First-principles data

Zr2NiZn16 (R3m) by DFT (r2SCAN) => energy above hull 32 meV/atom, cohesive energy 2.28 eV/atom, states at Fermi level 0.29 per eV per atom, unenhanced Sommerfeld coefficient 13.1 mJ/(mol K²), density 7.78 g/cm³
HfTa2B4 (Immm) by DFT (r2SCAN) => energy above hull 17 meV/atom, cohesive energy 7.67 eV/atom, states at Fermi level 0.13 per eV per atom, unenhanced Sommerfeld coefficient 2.17 mJ/(mol K²), density 13.02 g/cm³, formation energy with spin-orbit coupling -0.951 eV/atom
Zr5ZnSb3 (P63/mcm) by DFT (r2SCAN) => energy above hull 0.0 meV/atom, cohesive energy 4.99 eV/atom, states at Fermi level 0.42 per eV per atom, unenhanced Sommerfeld coefficient 8.91 mJ/(mol K²), density 7.80 g/cm³, formation energy with spin-orbit coupling -0.812 eV/atom
AgAu2Zn3 (Cmmm) by DFT (r2SCAN) => energy above hull 11 meV/atom, cohesive energy 2.53 eV/atom, states at Fermi level 0.22 per eV per atom, unenhanced Sommerfeld coefficient 3.06 mJ/(mol K²), density 12.39 g/cm³, formation energy with spin-orbit coupling -0.178 eV/atom
La3Rh7P2 (Cmmm) by DFT (r2SCAN) => energy above hull 0.0 meV/atom, cohesive energy 5.71 eV/atom, states at Fermi level 0.45 per eV per atom, unenhanced Sommerfeld coefficient 12.8 mJ/(mol K²), density 9.20 g/cm³
TiCo4Al3 (I4/mmm) by DFT (r2SCAN) => energy above hull 14 meV/atom, cohesive energy 4.85 eV/atom, states at Fermi level 0.25 per eV per atom, unenhanced Sommerfeld coefficient 4.80 mJ/(mol K²), density 6.39 g/cm³
Y2NbIr3 (P63/mmc) by DFT (r2SCAN) => energy above hull 0.0 meV/atom, cohesive energy 6.87 eV/atom, states at Fermi level 0.66 per eV per atom, unenhanced Sommerfeld coefficient 9.30 mJ/(mol K²), density 12.52 g/cm³, formation energy with spin-orbit coupling -0.870 eV/atom
BaIn7Sn5 (Imm2) by DFT (r2SCAN) => energy above hull 140 meV/atom, cohesive energy 2.76 eV/atom, states at Fermi level 0.45 per eV per atom, unenhanced Sommerfeld coefficient 13.7 mJ/(mol K²), density 6.70 g/cm³, formation energy with spin-orbit coupling -0.060 eV/atom
TiPd8 (I4/mmm) by DFT (r2SCAN) => energy above hull 0.0 meV/atom, cohesive energy 4.52 eV/atom, states at Fermi level 0.90 per eV per atom, unenhanced Sommerfeld coefficient 18.99 mJ/(mol K²), density 11.19 g/cm³
MgAgAu4Al2 (R-3m) by DFT (r2SCAN) => energy above hull 49 meV/atom, cohesive energy 3.53 eV/atom, states at Fermi level 0.25 per eV per atom, unenhanced Sommerfeld coefficient 4.72 mJ/(mol K²), density 12.14 g/cm³, formation energy with spin-orbit coupling -0.355 eV/atom
Ta6Mn5Fe (Immm) by DFT (r2SCAN) => energy above hull 21 meV/atom, cohesive energy 5.82 eV/atom, states at Fermi level 0.45 per eV per atom, unenhanced Sommerfeld coefficient 12.8 mJ/(mol K²), density 13.87 g/cm³, formation energy with spin-orbit coupling -0.117 eV/atom
ScMg2 (I4/mmm) by DFT (r2SCAN) => energy above hull 6 meV/atom, cohesive energy 2.51 eV/atom, states at Fermi level 0.72 per eV per atom, unenhanced Sommerfeld coefficient 5.10 mJ/(mol K²), density 2.25 g/cm³
Ba2RuOsO6 (R-3m) by DFT (r2SCAN) => energy above hull 7 meV/atom, cohesive energy 5.57 eV/atom, states at Fermi level 0.25 per eV per atom, unenhanced Sommerfeld coefficient 6.0 mJ/(mol K²), density 8.04 g/cm³, formation energy with spin-orbit coupling -2.018 eV/atom
Nb7S12 (C2/m) by r2SCAN+rVV10 => energy above hull 18 meV/atom, cohesive energy 5.74 eV/atom, states at Fermi level 0.48 per eV per atom, unenhanced Sommerfeld coefficient 21.7 mJ/(mol K²), density 4.80 g/cm³
La2TaRh3Ge4 (P-4m2) by DFT (r2SCAN) => energy above hull 95 meV/atom, cohesive energy 5.56 eV/atom, states at Fermi level 0.65 per eV per atom, unenhanced Sommerfeld coefficient 15.4 mJ/(mol K²), density 9.13 g/cm³, formation energy with spin-orbit coupling -0.791 eV/atom
BaAgAu4In2 (R-3m) by DFT (r2SCAN) => energy above hull 79 meV/atom, cohesive energy 3.32 eV/atom, states at Fermi level 0.39 per eV per atom, unenhanced Sommerfeld coefficient 7.28 mJ/(mol K²), density 11.26 g/cm³, formation energy with spin-orbit coupling -0.386 eV/atom
Ag5TeSe2 (I4/mmm) by r2SCAN+rVV10 => energy above hull 80 meV/atom, cohesive energy 3.00 eV/atom, states at Fermi level 0.51 per eV per atom, unenhanced Sommerfeld coefficient 9.68 mJ/(mol K²), density 8.30 g/cm³, formation energy with spin-orbit coupling -0.027 eV/atom
Sr2PdAuSb2 (P-6m2) by r2SCAN+rVV10 => energy above hull 0.0 meV/atom, cohesive energy 3.96 eV/atom, states at Fermi level 0.21 per eV per atom, unenhanced Sommerfeld coefficient 3.00 mJ/(mol K²), density 7.29 g/cm³, formation energy with spin-orbit coupling -1.005 eV/atom
Ba5PdAg2 (C2/c) by DFT (r2SCAN) => energy above hull 30 meV/atom, cohesive energy 2.78 eV/atom, states at Fermi level 0.60 per eV per atom, unenhanced Sommerfeld coefficient 11.36 mJ/(mol K²), density 4.90 g/cm³
SrLaBi (I4/mmm) by r2SCAN+rVV10 => energy above hull 12 meV/atom, cohesive energy 3.85 eV/atom, states at Fermi level 0.67 per eV per atom, unenhanced Sommerfeld coefficient 4.71 mJ/(mol K²), density 6.68 g/cm³, formation energy with spin-orbit coupling -0.923 eV/atom
Mn2Ga2Si (P-3m1) by DFT (r2SCAN) => energy above hull 112 meV/atom, cohesive energy 3.50 eV/atom, states at Fermi level 0.42 per eV per atom, unenhanced Sommerfeld coefficient 4.90 mJ/(mol K²), density 6.39 g/cm³
Sc3HfBi4 (Cmmm) by r2SCAN+rVV10 => energy above hull 50 meV/atom, cohesive energy 4.36 eV/atom, states at Fermi level 0.33 per eV per atom, unenhanced Sommerfeld coefficient 6.32 mJ/(mol K²), density 9.02 g/cm³, formation energy with spin-orbit coupling -0.648 eV/atom
Y4SnGeC (Cmcm) by DFT (r2SCAN) => energy above hull 48 meV/atom, cohesive energy 5.27 eV/atom, states at Fermi level 0.07 per eV per atom, unenhanced Sommerfeld coefficient 1.19 mJ/(mol K²), density 5.31 g/cm³, formation energy with spin-orbit coupling -0.808 eV/atom
BaAuGa (P63/mmc) by DFT (r2SCAN) => energy above hull 74 meV/atom, cohesive energy 3.43 eV/atom, states at Fermi level 0.50 per eV per atom, unenhanced Sommerfeld coefficient 3.54 mJ/(mol K²), density 7.84 g/cm³, formation energy with spin-orbit coupling -0.677 eV/atom
FePd3Pt12 (P4/mmm) by DFT (r2SCAN) => energy above hull 3 meV/atom, cohesive energy 5.43 eV/atom, states at Fermi level 1.23 per eV per atom, unenhanced Sommerfeld coefficient 46.2 mJ/(mol K²), density 18.73 g/cm³, formation energy with spin-orbit coupling -0.102 eV/atom
Y2NiGa2 (C2/m) by DFT (r2SCAN) => energy above hull 20 meV/atom, cohesive energy 4.39 eV/atom, states at Fermi level 0.54 per eV per atom, unenhanced Sommerfeld coefficient 6.40 mJ/(mol K²), density 6.12 g/cm³
AgNi4Se8 (F-43m) by DFT (r2SCAN) => energy above hull 38 meV/atom, cohesive energy 3.48 eV/atom, states at Fermi level 0.55 per eV per atom, unenhanced Sommerfeld coefficient 16.9 mJ/(mol K²), density 6.15 g/cm³
Ce2Zn3Ge6 (Cmcm) by DFT (r2SCAN) => energy above hull 0.0 meV/atom, cohesive energy 3.69 eV/atom, states at Fermi level 0.31 per eV per atom, unenhanced Sommerfeld coefficient 7.9 mJ/(mol K²), density 6.91 g/cm³
YZr4N6 (Cmcm) by DFT (r2SCAN) => energy above hull 0.0 meV/atom, cohesive energy 6.97 eV/atom, states at Fermi level 0.11 per eV per atom, unenhanced Sommerfeld coefficient 2.9 mJ/(mol K²), density 6.36 g/cm³
La2Rh5C3 (P4/mbm) by DFT (r2SCAN) => energy above hull 0.0 meV/atom, cohesive energy 6.24 eV/atom, states at Fermi level 0.59 per eV per atom, unenhanced Sommerfeld coefficient 13.9 mJ/(mol K²), density 8.64 g/cm³
Sr2PdPt3In4 (P-4m2) by DFT (r2SCAN) => energy above hull 7 meV/atom, cohesive energy 4.22 eV/atom, states at Fermi level 0.47 per eV per atom, unenhanced Sommerfeld coefficient 11.1 mJ/(mol K²), density 9.40 g/cm³, formation energy with spin-orbit coupling -0.764 eV/atom
La2PtGe6 (C2/m) by DFT (r2SCAN) => energy above hull 7 meV/atom, cohesive energy 4.79 eV/atom, states at Fermi level 0.22 per eV per atom, unenhanced Sommerfeld coefficient 4.59 mJ/(mol K²), density 7.74 g/cm³, formation energy with spin-orbit coupling -0.693 eV/atom